Computed values

When In2B2NAs3 [Amm2] (under an applied pressure of 9 GPa) is calculated with DFT-PBEsol, the atomic volume is 16 Å3/atom.
When MoPt3 [I4/mmm] is calculated with AM05, the atomic volume is 15 Å3/atom.
We ran DFT (LDA) on Ti2SSe2Te [P3m1] and found that its atomic volume is 20 Å3/atom.
We ran GFN1-xTB (tight binding) on AlB5P5As [Pm] (+1% [010] uniaxial strain) and found that its atomic volume is 14 Å3/atom.